Simulation summary

compound & case & experimental value & method & remark & largest principal value of the r2SCAN+U BTE lattice thermal conductivity tensor at 300 K [W/mK] & κl,avg (300 K, isotopically pure, BTE, r²SCAN+U) [W/mK] & a-axis lattice thermal conductivity κ_lat at 300 K (r2SCAN+U, phonon BTE) [W/mK] & lattice thermal conductivity along the b axis at 300 K (BTE, r2SCAN+U) [W/mK] & κph ∥ c (300 K, BTE, r2SCAN with Hubbard U) [W/mK] \\
\hline
spinel ZnFe2O4 & temperature: 300 & thermal conductivity = 6.28 W/(m K) (spinel, 298 K, approximate), thermal conductivity = 0.04 W/(cm K) (ceramic, 300 K, sintered at 1300 C, longitudinal heat flow) & r2SCAN+U & without scattering by spins & 19.84 & 20.07 & 19.84 & 19.84 & 19.84 \\